DFT results

[r2SCAN] L12 TiIr3, neutral vacant Ir site (Va_{Ir}), Ir-rich growth conditions: unrelaxed defect formation energy = 3.27 eV, ΔM_tot = 0.0 μ_B
[HSE06] Ga1 Mo1 N1 O5 Sr2 in #9: calculated VBM–CBM gap = 4.13 eV
[r2SCAN] strontium calcium silver fluoride SrCaAg2F6 in #14: Vzz at the Ag nucleus = -6.07 ×10²¹ V/m², ηQ(Ag) = 0.06, Vzz at the Sr nucleus = 4.22 ×10²¹ V/m², ηQ(Sr) = 0.26, abs(CQ) for Sr = 31.1 MHz, highest ν_NQR(Sr) = 5.16 MHz
[r2SCAN+rVV10 with HSE06 band edges] CuAu-ordered Ga2SbAs, As on the Ga site (As_{Ga}) (remark: further charges may be stable): zero-phonon line energy E_ZPL for capture of an electron by the defect with charge +1 = 0.40 eV, dFC (electron capture, initial charge state +1) = 0.17 eV, average phonon energy ⟨ħω⟩ for electron trapping at a defect of charge +1 = 18 meV, lower bound on the electron–phonon coupling strength (Huang–Rhys S) for electron capture at defect charge +1 = 9.4, classical energy barrier to non-radiative electron capture by the defect in charge state +1 = 0.08 eV, Eem (radiative e⁻ capture, initial charge +1) = 0.23 eV